DFT results

Q: What does optB86b-vdW give for GaV4S8 (F-43m, cubic)?
A: The magnetic moment is 0.99 μB per formula unit.